## La2YSb3O8I2 in I4mm
DFT (PBEsol) results
energy of mixing from LaY2O4I and LaSb2O4I in the P4/mmm structure: -22.00 meV/atom
hole mass (harmonic mean over directions): 0.894 m_e